Computed values

1. Pt2GaSi in P21/m: r2SCAN meta-GGA stiffness coefficient c11 285 GPa, stiffness coefficient c12 170 GPa, stiffness coefficient c13 127 GPa, stiffness coefficient c22 192 GPa, stiffness coefficient c23 128 GPa, stiffness coefficient c33 243 GPa